Simulation summary

monoclinic Bi2SiSe5 in C2/m by r²SCAN+rVV10 -> unit cell volume 889.0 Å³, number of formula units Z 4
R-niobia by PBE (remark: doubtful: the pseudopotential, basis or grid may have caused an error) -> unit cell volume (Z = 2) 199.6 Å³, volume per atom 14.26 Å³
monoclinic Rb2NaGaI4 in P2/m by r²SCAN+SOC -> unit cell volume 339.4 Å³, number of formula units Z 1
In2Al5N4As3 in R3m by r²SCAN+SOC -> unit cell volume (hexagonal axes) 677.2 Å³, number of formula units Z 3, volume per atom 16.12 Å³
monoclinic CdZn2HgSeTe3 in Cm by r2SCAN -> unit cell volume (16 atoms) 484.0 Å³
monoclinic Ge2TeSSe2 in P2_1 by rev-vdW-DF2 -> unit cell volume 337.6 Å³, number of formula units Z 2
tetragonal K5As4 in I4_1/a by r²SCAN+rVV10 -> unit cell volume (36 atoms) 1198 Å³, volume per atom 33.28 Å³
rhombohedral Rb3WO3F3 in R3 by PBEsol -> unit cell volume (hexagonal axes, 30 atoms) 567.0 Å³
monoclinic HfLi2Au2Hg in Cm by MACE-MPA-0 (machine-learned potential) (remark: doubtful: it relaxed to a cell whose proportions differ from the given one's by over 8%) -> unit cell volume 224.3 Å³, number of atoms in the cell 12
cubic LuIr2 in Fd-3m by LDA -> unit cell volume 400.8 Å³, number of atoms in the cell 24
α-Ti in P63/mmc by PBEsol -> unit cell volume (2 atoms) 33.43 Å³
Sc2SnO5 in Cmc21 by r²SCAN+rVV10 -> unit cell volume (Z = 4) 423.7 Å³, volume per atom 13.24 Å³